crystal & space group & functional & unit cell volume (12 atoms) [Å³] \\
\hline
AsCuGe & F-43m, no. 216 & LDA & 201.5 \\
monoclinic indium niobate & - & AM05 & 145.1 \\